C18H16N2S2 (P-1); r2SCAN+rVV10; energy above hull (E_hull): 199 meV/atom; E_coh per atom: 5.03 eV per atom; calculated density: 1.51 g/cm3
copper mercury indium selenide CuHg2InSe4 (#8), (010)-oriented surface, 6.3 Å thick; HSE06; theoretical VBM–CBM gap: 1.56 eV
intermetallic Ag2Au6Zn3 (#12); r2SCAN; interband part of Im ε(ω) at a photon energy of 3 eV: 6.5; interband part of Im ε(ω) at a photon energy of 5 eV: 4.2
IrAsSe (Pca21); r2SCAN; elastic stiffness constant C11: 359 GPa; elastic stiffness constant C12: 70.4 GPa; elastic stiffness constant C13: 71.6 GPa; elastic stiffness constant C22: 352 GPa; elastic stiffness constant C23: 69.9 GPa; elastic stiffness constant C33: 362 GPa
francium silver plutonium selenide FrAgPuSe3 (#63); HSE06; theoretical minimum direct band gap: 1.19 eV
Sn5W8O22 (P63/m), C on O's site, site 12i at 0.13 0.72 0.0, in the growth that favours it most; r2SCAN with HSE06 band edges; energy of defect formation with the Fermi level at the gap centre: 3.91 eV
Br3 Ho1 N1 Y1 (#12); r2SCAN+rVV10; hole DOS effective mass: 8.0 m_0; effective density of states in the valence band at room temperature: 5.6e+20 cm⁻³; energy separation ΔE to the next valence band: 0.31 eV
lithium silver mercury iodide LiAgHgI4 (#82); r2SCAN+rVV10; shear modulus μ: 6 GPa; Young's modulus: 15 GPa
HfO2(011) [Pbca]/CaCO3(10-11) stack; r2SCAN+rVV10; work of separation: 1.57 J/m^2; shortest nearest-neighbor distance across the interface: 2.22 Å; interface dipole (ID): 0.41 eV
Ga3Al2N4P (R3m), -1% biaxial strain in the (10-10) plane; HSE12; volume: 12.2 Å^3/atom
Br1 Sc1 Te1 (#59); r2SCAN+rVV10; theoretical lowest direct energy gap with spin–orbit effects: 0.78 eV
Ga2AsP(112) [zincblende (110)]/CuInS2(110) heterojunction, coincidence cell 2; r2SCAN+rVV10 with HSE06 band edges (remark: not checked against measurements); valence band lineup (film measured from the substrate): 0.39 eV; conduction band lineup (film measured from the substrate): 0.96 eV
Sc2FeRh9 (P4/mmm); r2SCAN+SOC; magnetocrystalline anisotropy constant: -0.42 MJ/m³; magnetocrystalline anisotropy (MCA): -0.45 meV per magnetic atom; spin magnetization μ₀M: 0.29 T
ordered Cd0.5Zn0.5Te (#115); AFQMC on cohesion (against r2SCAN); auxiliary-field quantum Monte Carlo correction to the cohesive energy: 0.02 eV per atom
monoclinic CuF2; r2SCAN0; theoretical VBM–CBM gap: 6.26 eV
chromium aluminum nitride Cr4AlN3 (#194); PBEsol; formation energy from the elements: -0.47 eV per atom
Y6Bi3SbTe2 (C2/m); r2SCAN+rVV10; real part of the relative permittivity at 633 nm: 10; ε″(633 nm): 7.5
intermetallic Ca3Pd7Ag2 (#166); r2SCAN; reflectivity for light of wavelength 450 nm: 52 %; reflectivity for light of wavelength 550 nm: 60 %; reflectivity for light of wavelength 633 nm: 63 %; reflectivity for light of wavelength 650 nm: 63 %
cesium terbium zinc selenide CsTbZnSe3 (#63), erbium dopant on a terbium site, in the growth environment that most promotes this defect; r2SCAN+rVV10 with HSE06 band edges; energy of defect formation with the Fermi level at the gap centre: 0.02 eV
intermetallic GaAuBi2 (#160), pressurized to 3 GPa; HSE06 (remark: without LO-TO splitting); highest optical phonon frequency at Γ: 189 cm-1
intermetallic Y2RhAl3 (#166); r2SCAN; interband part of Im ε(ω) at a photon energy of 3 eV: 11; interband part of Im ε(ω) at a photon energy of 5 eV: 9.7
B2 H11 Li1 N2 (#14); r2SCAN+rVV10; vib. free energy (50 K): 228 meV/atom; vib. free energy (100 K): 227 meV/atom; vib. free energy (200 K): 223 meV/atom; vib. free energy (298 K): 215 meV/atom; vib. free energy (600 K): 172 meV/atom; vib. free energy (1000 K): 81 meV/atom
As1 O8 P1 Sr1 Zr1 (#8); HSE06+BSE; lowest direct exciton binding energy: 1.064 eV; EX (lowest bright state): 4.625 eV; n at 589 nm including e–h interaction: 1.834
Al4 Ge1 O8 (#12), chlorine dopant on an oxygen site, Wyckoff 4i, at 0.44 0 0.08 in direct coordinates; r2SCAN with HSE06 band edges; number of unpaired electrons in the +1 charge state: 0.00; number of unpaired electrons in the 0 charge state: 1; number of unpaired electrons in the -1 charge state: 0.00